C2H12F5N6Sb in C2/m | r2SCAN+rVV10 | unit cell volume (Z = 4) 1044 Å³ | volume per atom 10.04 Å³
Zr3GeO8 in R-3m | SevenNet-0 (machine-learned potential) | unit cell volume (hexagonal axes) 393.4 Å³ | number of atoms in the cell 36
wurtzite InAs in P63mc | GGA-PBE | unit cell volume 118.5 Å³ | number of atoms in the cell 4
BaAgPb6 in P4/mmm | BEEF-vdW | unit cell volume 287.6 Å³ | number of atoms in the cell 8 | volume per atom 35.95 Å³
PbZrO3 in P21/m | r2SCAN meta-GGA | unit cell volume (Z = 2) 140.0 Å³
Ni7PdGe4 in P-3m1 | HSE06 hybrid DFT | unit cell volume (Z = 1) 142.7 Å³
InCd2Pt in P42/mnm | r2SCAN+rVV10 | unit cell volume 358.2 Å³ | number of formula units Z 4
PaNBr in R-3m | r2SCAN+rVV10 | unit cell volume (hexagonal axes) 394.6 Å³ | number of atoms in the cell 18 | volume per atom 21.92 Å³